Simulation summary

At the r²SCAN level, Ba3HfNb4O15 in P4bm shows an E(VB) − E(VB−1) of 0.00 eV.